DFT results

| Crystal | Symmetry | Theory | Result |
|---|---|---|---|
| ZrTi₄N₅ | I4/m, No. 87 | PET-OMAD-S (machine-learned potential) | unit cell volume (20 atoms) 196.9 Å³ |
| Mg₂AuAlTe₄ | I4̄2m, No. 121 | optPBE-vdW | cell volume (16 atoms) 524.9 Å³ |
| LiCdCoF₆ | C2/c, No. 15 | r2SCAN+U | unit cell volume (Z = 4) 427.7 Å³ |
| La₂Rh₄NiPtB₂ | I4/mmm, No. 139 | r²SCAN | volume of the unit cell (20 atoms) 306.8 Å³ |